Computed values

compound	symmetry	method	net magnetic moment per f.u. [Bohr magnetons]
Pb4O3Br2	Pbam	HSE06+D3	0.00
CoVO4	Cmmm	DFT-HSE06	0.00
Na2TlBi	Fm-3m	DFT-PBE	0.00
molybdenum ferrite (Fe2MoO4)	P4122	DFT-HSE06	0.00
Si20S39	P1	r2SCAN+rVV10	0.00
YCu2Ga3	C2/m	r2SCAN+rVV10	0.00
Hf6Co16Ge7	Fm-3m	DFT-r2SCAN	0.00
InSI	I41/a	DFT-HSE06	0.00